{"compound": "AlN (aluminium nitride)", "space_group": "P42/mnm, #136", "method": "PET-OMAD-S (machine-learned potential)", "lowest optical phonon at the zone centre (negative if imaginary) [cm⁻¹]": 137.5, "mean linear thermal expansion coefficient at 300 K [10⁻⁶/K]": 3.193, "mean Grüneisen parameter at 300 K": 0.733, "heat capacity at constant pressure at 300 K [J/(mol K)]": 31.04, "entropy at 298.15 K [J/(mol K)]": 21.66, "observed": "AlN (P63mc): heat capacity 30.6 J/(mol K) (ceramic), standard entropy 20.8 J/(mol K) (298 K); AlN (hexagonal, P63mc): linear thermal expansion coefficient 4.2 10⁻⁶/K"}
{"compound": "Sc3Y2N5", "space_group": "Immm, #71", "method": "GGA-PBEsol", "lowest optical phonon at the zone centre (negative if imaginary) [cm⁻¹]": 141.5, "mean linear thermal expansion coefficient at 300 K [10⁻⁶/K]": 8.916, "mean Grüneisen parameter at 300 K": 1.938, "heat capacity at constant pressure at 300 K [J/(mol K)]": 201.8, "entropy at 298.15 K [J/(mol K)]": 183.4}
{"compound": "IrPTe", "space_group": "P213", "method": "r²SCAN", "lowest optical phonon at the zone centre (negative if imaginary) [cm⁻¹]": 111.3, "mean linear thermal expansion coefficient at 300 K [10⁻⁶/K]": 5.725, "mean Grüneisen parameter at 300 K": 1.454, "heat capacity at constant pressure at 300 K [J/(mol K)]": 67.44, "entropy at 298.15 K [J/(mol K)]": 81.09}
{"compound": "ScCoC2", "space_group": "Amm2, #38", "method": "GGA-PBEsol", "lowest optical phonon at the zone centre (negative if imaginary) [cm⁻¹]": 224.3, "mean linear thermal expansion coefficient at 300 K [10⁻⁶/K]": 7.320, "mean Grüneisen parameter at 300 K": 1.317, "heat capacity at constant pressure at 300 K [J/(mol K)]": 73.32, "entropy at 298.15 K [J/(mol K)]": 68.36}